Calculated properties

formula  space group  functional  bulk elastic modulus [GPa]
ordered Ta0.5Nb0.5Mo3  P4/mmm  DFT (r2SCAN)  254